Calculated properties

compound & symmetry & case & theory & remark & result & experiment \\
\hline
Pt5Ga3 on 6H-SiC(000-1) & - & - & DFT-r2SCAN & - & interface energy 0.81 J m-2 & - \\
IrRh$_2$Mg$_8$ & C2/m, monoclinic & - & DFT-r2SCAN & - & Re ε$_r$ at 633 nm wavelength -4.9; Im(ε) at 633 nm 15 & - \\
Al$_3$Sr$_3$Ge$_2$SbO$_{14}$ & P321, trigonal & missing antimony atom & r²SCAN with HSE06 band edges & further charges may be stable & (0/-) CTL above the VBM 1.90 eV; (0/-) CTL below the CBM 3.57 eV; (4-/5-) CTL above the VBM 4.28 eV; (4-/5-) CTL below the CBM 1.19 eV & - \\
Zn$_{23}$Sc$_6$Ge & Fm-3m, cubic & - & DFT-r2SCAN & - & average QTAIM charge of Sc 1.51 e; average QTAIM charge of Zn -0.31 e; average QTAIM charge of Ge -1.87 e & - \\
CaIrO3-type MgSiO$_3$ & - & carbon atom occupying an oxygen lattice site (site 2 of 2), 1 in 36 & HISS & doubtful & theoretical maximum bandgap in the neighbourhood of the Fermi energy 4.320 eV & undoped MgSiO3 (enstatite, Pbca): band gap 8.8 eV (300 K, normal-incidence specular reflectance) \\
Al$_2$CuPt$_2$NiTi$_2$ & P-4m2, tetragonal & - & DFT-r2SCAN & - & orbital-resolved DOS at E$_F$ for Ti 3d (eV⁻¹ per Ti atom) 0.94; orbital-resolved DOS at E$_F$ for Ni 3d (eV⁻¹ per Ni atom) 1.02; orbital-resolved DOS at E$_F$ for Pt 5d (eV⁻¹ per Pt atom) 0.26; orbital-resolved DOS at E$_F$ for Cu 3d (eV⁻¹ per Cu atom) 0.12; orbital-resolved DOS at E$_F$ for Al 3p (eV⁻¹ per Al atom) 0.23 & - \\
ZnGa$_2$Ni$_6$ & C2/m, monoclinic & - & DFT-PBEsol & - & lowest Γ-point phonon frequency excluding acoustic modes (imaginary reported as negative) -78.84 cm-1 & - \\
wolframite-type TaGaO$_4$ & - & nitrogen atom occupying an oxygen lattice site, site 4g at 0.27 0.39 0.42 & r²SCAN with HSE06 band edges & - & unpaired-spin count for q = +3 2; unpaired-spin count for q = +2 1; unpaired-spin count for q = +1 0.00; unpaired-spin count for q = 0 1; unpaired-spin count for q = -1 0.00 & - \\